At the r2SCAN meta-GGA level, La4CoCu3 [Pmm2, No. 25] shows a worst-axis ρ_0λ of 27.6 ×10⁻¹⁶ Ω m² and a spin polarization P of the electric current of -4 %. According to r2SCAN meta-GGA, a lead-for-hafnium substitution in HfTi4NbN6 [P4mm, No. 99] (1 in 4) (remark: doubtful) has an energy of substitution of 6.79 eV. According to r2SCAN+rVV10, C7H7ClN2 [Cc, No. 9] has a hole effective mass at 15° from the c axis of 4.4 m_0, a hole effective mass m_h* at 15° from the (100) normal of 4.5 m_0 and a hole effective mass along [010] of 32 m_0. At the HSE06 hybrid DFT level, a neutral Cs vacancy in CsAgO [I4/mmm] (36-atom cell) shows a calculated maximum gap around the Fermi energy of 2.531 eV, a calculated HOMO-LUMO energy gap ΔE_HL of 0.112 eV, a total spin magnetic moment of the cell of 1 μB and a highest spin magnetic moment among all atomic sites of 0.200 μB. At the r2SCAN meta-GGA level, Ba8PdAu2N [Cmmm, No. 65] shows an absorptive part of the interband relative permittivity at 0.5 eV of 39, an absorptive part of the interband relative permittivity at 0.75 eV of 28, an absorptive part of the interband relative permittivity at 1 eV of 23, an absorptive part of the interband relative permittivity at 1.25 eV of 18, an absorptive part of the interband relative permittivity at 1.5 eV of 14 and an absorptive part of the interband relative permittivity at 2 eV of 7.3. At the r2SCAN meta-GGA level, MnFe6P4 [P-6m2, No. 187] shows a Mn atomic magnetic moment μ(Mn) of 3.68 μB. At the r2SCAN meta-GGA level, ZnNiOS [P63mc, No. 186] shows an electron effective mass of 2.60 m_0. According to r2SCAN meta-GGA, Sc4SiCSb [Cmcm] has a ΔH_f of -0.87 eV per atom. According to r2SCAN meta-GGA, the (061) face of Co3Al2B2 [Cmmm, No. 65] (outermost layer B, subsurface Co) has a sphere-integrated magnetisation of the outermost cobalt atoms of 1.12 μB. According to r2SCAN+rVV10, PdVTe4 [Cm, No. 8] has a bare plasma frequency ω_pl of 2.11 eV, a r.m.s. Fermi speed of 3.29 ×10⁵ m/s, a figure of merit ρ_0λ of 40.1 ×10⁻¹⁶ Ω m², a min. plasma freq. of 1.65 eV, a maximum plasma energy ħω_p of 2.44 eV and a ρλ along the most favorable axis of 32.7 ×10⁻¹⁶ Ω m². According to HSE06 hybrid DFT, a germanium-for-zirconium substitution complexed with a fluorine interstitial in monoclinic zirconium(IV) oxide [P21/c, No. 14] (remark: Ge_Zr–F_i(+2) can rearrange into a lower defect; Ge_Zr–F_i can rearrange into a lower defect; the host may rearrange around Ge_Zr–F_i(+2); another spin is within 0.1 eV) has a spin magnetic moment in the +2 charge state of 1 μB. At the HSE06 hybrid DFT level, the (100) face of LuBiO3 [Pnma, No. 62] (outermost layer 2 O, subsurface BiO, 2 Lu, BiO, 2 O, 2 O and BiO, from the bulk band edges) shows a surface EA of 2.45 eV. According to r2SCAN meta-GGA, Y2TiIr3 [P63/mmc] has a L* of 78, a redness (a*) of 3, a b* of 1 and a chroma in the CIE L*a*b* colour space of 3. At the r2SCAN+U level, WP3O9 [Cc, No. 9] shows a width of the fully spin-polarized energy window below the VBM of 2.68 eV and an E_CBM(opposite spin) − E_CBM of 0.28 eV. According to r2SCAN+rVV10, SrCr4Se8 [R-3m, No. 166] has a one-dimensional r.m.s. amplitude of vibration of strontium atoms at 0 K of 0.049 Å, a one-dimensional r.m.s. amplitude of vibration of chromium atoms at 0 K of 0.047 Å and a one-dimensional r.m.s. amplitude of vibration of selenium atoms at 0 K of 0.044 Å. According to r2SCAN+rVV10, Rb2K2BeAs2 [R-3m, No. 166] (remark: without LO-TO splitting) has a top zone-centre optical mode of 797 cm^-1.